First-principles data

At the r²SCAN level, V4Ni5 (#139) shows a magnetic moment of 0.00 μB/formula unit. At the r2SCAN+rVV10 level, NbS4 (#2) shows a net magnetisation per formula unit of 0.00 μB. At the HSE06+D3 level, aluminium monosulfide (#160) shows a magnetic moment per formula unit of 0.00 μB. At the r²SCAN level, Hf3Zn7Al2 (#166) shows a total spin moment per formula unit of 0.14 μB. At the r2SCAN+U level, Ni3MnCl8 (#10) (remark: the magnetic order is undecided) shows a magnetic moment of 0.00 μB per formula unit. According to GGA-PBEsol, PaN2 (#70) has a total spin moment of 0.00 μB per formula unit. According to r2SCAN+U, CaCo7Al16O32 (#215) (remark: the magnetic order is undecided) has a total spin moment of 3.00 μB per formula unit. At the r²SCAN level, YPd4AgHg (#65) shows a total spin moment of 0.00 μB per formula unit. At the LAK level, Ca2OsBiO6 (#148) (remark: doubtful: the run may have ended in a false, metastable or unconverged electronic or spin state) shows a total spin moment per formula unit of 0.00 μB. According to HSE06+D3, rock-salt PbSe (Fm-3m) has a net magnetic moment of 0.00 μB/formula unit. According to GGA-PBEsol, PbVCSn (P3m1) (remark: another spin order may be lower) has a magnetic moment per formula unit of 1.82 μB. According to r²SCAN, NaInH4 (#63) has a net magnetisation per formula unit of 0.00 μB.